Calculated properties

Within RPBE, Ca2Zn17 in R-3m, #166 (remark: +3.01 eV and +3.24 eV on other faces) is found to have a DFT-RPBE adsorption energy E_ads of C of 3.47 eV.
Within RPBE, a LaSnO(102) slab in P4/nmm, #129 is found to have a DFT-RPBE adsorption energy E_ads of C of 3.49 eV.